DFT results

- tetragonal Hf2 Pd1 Pt9 (#123): r²SCAN unit cell volume 189.6 Å³, number of atoms in the cell 12, volume per atom 15.80 Å³